Simulation summary

We ran r2SCAN+rVV10 on tetragonal Ca₄Sb₂O(001) grown on cubic RbBr(100), coincidence cell 2 and found that its separation work is 0.247 J/m2, its minimum interfacial distance is 3.29 Å and its interface dipole potential is 0.871 eV. We ran r2SCAN+rVV10 on rock-salt HoS(100) grown on mullite-type Bi₂Al₄O₉(010) (remark: this method failed a lab check: work of separation) and found that its separation work is 1.14 J/m2. We ran r2SCAN+rVV10 on δ-NbN(100) grown on orthorhombic Sb₂S₃(100) (remark: this method failed a lab check: work of separation) and found that its separation work is 1.01 J/m2. We ran r2SCAN+rVV10 on orthorhombic Rb₂ZnCl₄(001) grown on trigonal SrMg₂N₂(10-11) and found that its separation work is 0.31 J/m2, its minimum interfacial distance is 2.68 Å and its interface dipole potential is -0.67 eV. We ran r2SCAN+rVV10 on hexagonal BaAgP(10-10) grown on trirutile MgTa₂O₆(100) and found that its separation work is 0.846 J/m2, its minimum interfacial distance is 2.09 Å and its interface dipole potential is -1.20 eV. When hexagonal PbI₂(0001) [4H polytype] grown on hexagonal CdS(10-10) is calculated with r2SCAN+rVV10, the separation work is 0.226 J/m2, the minimum interfacial distance is 3.73 Å and the interface dipole potential is -0.168 eV. We ran r2SCAN+rVV10 on rock-salt NaI(100) grown on tetragonal SnF₄(001) and found that its separation work is 0.16 J/m2, its minimum interfacial distance is 2.38 Å and its interface dipole potential is -0.98 eV. When hexagonal SrP(10-10) grown on cubic Lu₂O₃(110) is calculated with r2SCAN+rVV10, the separation work is 1.36 J/m2, the minimum interfacial distance is 2.42 Å and the interface dipole potential is 0.572 eV. We ran r2SCAN+rVV10 on C40 TaGe₂(0001) grown on rhombohedral Ga₂O₃(0001) (remark: this method failed a lab check: work of separation) and found that its separation work is 1.60 J/m2. We ran r2SCAN+rVV10 on orthorhombic SiSe₂(110) grown on orthorhombic Sr₃Sn₂O₇(100) and found that its separation work is 0.246 J/m2, its minimum interfacial distance is 3.09 Å and its interface dipole potential is 0.243 eV. When cubic SrF₂(110) grown on rhombohedral SrCN₂(01-12), coincidence cell 2 is calculated with r2SCAN+rVV10, the separation work is 0.600 J/m2, the minimum interfacial distance is 2.61 Å and the interface dipole potential is -0.929 eV. When orthorhombic Au₂O₃(110) grown on tetragonal HgCdTe₂(100) [zincblende (110)] is calculated with r2SCAN+rVV10, the separation work is 2.44 J/m2, the minimum interfacial distance is 1.87 Å and the interface dipole potential is 1.48 eV. When Cr(110) on BN(110) (zinc blende structure) is calculated with r2SCAN+rVV10 (remark: this method failed its lab check), the ideal work of separation (W_sep) is 2.85 J/m2, the W_adh (upper limit 2 × metal surface energy) is 2.85 J/m2 and the wetting angle is 95 deg. When hexagonal GaN(10-10) grown on orthorhombic RuAs₂(001), coincidence cell 2 is calculated with r2SCAN+rVV10, the separation work is 2.12 J/m2, the minimum interfacial distance is 1.98 Å and the interface dipole potential is -0.254 eV. We ran r2SCAN+rVV10 on cubic Fe(100) grown on cubic MgPd(100) and found that its separation work is 3.37 J/m2, its minimum interfacial distance is 2.52 Å and its work function difference (Fe minus MgPd) is -0.72 eV. We ran r2SCAN+rVV10 on tetragonal TiAl₃(001) grown on tetragonal Pd₄Se(110), coincidence cell 3 and found that its separation work is 4.62 J/m2, its minimum interfacial distance is 2.41 Å and its work function difference (TiAl₃ minus Pd₄Se) is -0.481 eV. We ran r2SCAN+rVV10 on hexagonal V₂AlC(0001) grown on ε-ZnO₂H₂(001) (remark: this method failed a lab check: work of separation) and found that its separation work is 2.57 J/m2. When zinc-blende BeTe(100) grown on tetragonal PtS(101) is calculated with r2SCAN+rVV10, the separation work is 0.862 J/m2, the minimum interfacial distance is 2.00 Å and the interface dipole potential is 0.159 eV. We ran r2SCAN+rVV10 on hexagonal NbN(10-10) grown on TiO₂(100) [P4₂/mnm] (remark: this method failed a lab check: work of separation) and found that its separation work is 1.37 J/m2. We ran r2SCAN+rVV10 on fluorite CaF₂(110) grown on cubic LaAlO₃(110), coincidence cell 2 and found that its separation work is 1.04 J/m2, its minimum interfacial distance is 1.88 Å and its interface dipole potential is -2.16 eV. We ran r2SCAN+rVV10 on tetragonal Ti₅Te₄(110) grown on orthorhombic MgGeN₂(010) (remark: this method failed a lab check: work of separation) and found that its separation work is 1.08 J/m2. We ran r2SCAN+rVV10 on hexagonal WSe₂(0001) grown on trigonal SrZn₂As₂(0001) and found that its separation work is 0.381 J/m2, its minimum interfacial distance is 3.00 Å and its interface dipole potential is -0.264 eV. When TiAl(101) on BeAl2O4(100) (olivine structure) is calculated with r2SCAN+rVV10 (remark: this method failed a lab check: a work of adhesion's change between two substrates), the ideal work of separation (W_sep) is 1.72 J/m2, the W_adh (upper limit 2 × metal surface energy) is 1.72 J/m2 and the wetting angle is 99 deg. We ran r2SCAN+rVV10 on CsCl-type ThTe(100) grown on orthorhombic CoAsS(010) (remark: this method failed a lab check: work of separation) and found that its separation work is 3.46 J/m2.